Simulation summary

Crystal; Space group; System; Theory; Remark; Result
MgZrCo; Cmcm; -; r²SCAN; With all its spins parallel, the crystal lies 15 meV per spin above this order in r2SCAN, which is far less than in the model. So its spins don't follow the model, and none of these values can be relied on; "antiferromagnetic ordering temperature 243 K; magnetic transition temperature (MFA) 348 K; Curie–Weiss θ 109 K"
TiZn2 on InAs(110); -; -; r2SCAN with HSE06 band edges; this method failed its lab check; "Φ_Bn -0.47 eV; Φ_Bp 0.72 eV"
LiVO2(TeO3); P212121; -; r²SCAN; -; mass-specific isochoric heat capacity at 298 K 0.558 J/(g K)
ScZrCoRh; F-43m; -; r²SCAN; -; magnetic moment 0.3 Bohr magnetons per atom
LaPdPt; Imma; -; r²SCAN; -; enthalpy of formation -1.0 eV per atom
VFeIrGa; F-43m; -; r²SCAN; -; "number of electrons in occupied 3d states per V atom 3.8; occupied V 3d band center relative to the Fermi level -2.57 eV; number of electrons in occupied 3d states per Fe atom 6.8; occupied Fe 3d band center relative to the Fermi level -2.32 eV; number of electrons in occupied 5d states per Ir atom 8.0; occupied Ir 5d band center relative to the Fermi level -3.77 eV"
PtCuAl2; Fm-3m; -; r²SCAN; -; "unscreened intraband plasma energy 7.48 eV; position of the lowest plasmon resonance 19.44 eV; solar absorptance of an opaque sample 34 %; visible light transmission (VLT) through a 10 nm film 25 %; average interband ε₂ between 800 and 2500 nm 11"
Y2Ni3P; Fmmm; -; r²SCAN; -; mean atomic volume 17 Å^3/atom
Hf2NiGe2; C2/m; (010) surface, 3.9 Å film; BLYP; -; density of electronic states g(E) within roughly 0.2 eV on either side of the Fermi level 0.743 states/eV per atom
BaAgInSn2; I-4m2; -; r²SCAN; -; "intraband plasma frequency 2.76 eV; Fermi velocity v_F (rms) 6.35 ×10⁵ m/s; resistivity–mean free path product (ρλ) 44.2 ×10⁻¹⁶ Ω m²; lowest plasma frequency ω_p 2.47 eV; largest principal value of ω_p 2.89 eV; resistivity scaling figure of merit ρλ for the best axis 41.3 ×10⁻¹⁶ Ω m²"
Sc4In3Sn; Pmm2; -; r²SCAN; -; Fermi-level density of states 0.85 per eV per atom
AuGa5Te8; C2; -; HSE06 + SOC; -; "electrical conductivity per relaxation time σ/τ of the undoped material in its most conductive direction at 300 K 0.00018 ×10¹⁸ per Ω m s; electrical conductivity per relaxation time σ/τ of the undoped material in its most conductive direction at 600 K 0.040 ×10¹⁸ per Ω m s; electrical conductivity per relaxation time σ/τ of the undoped material in its most conductive direction at 900 K 0.34 ×10¹⁸ per Ω m s; second-largest principal value of intrinsic σ/τ at 300 K 0.00013 ×10¹⁸ per Ω m s; second-largest principal value of intrinsic σ/τ at 600 K 0.032 ×10¹⁸ per Ω m s; second-largest principal value of intrinsic σ/τ at 900 K 0.29 ×10¹⁸ per Ω m s"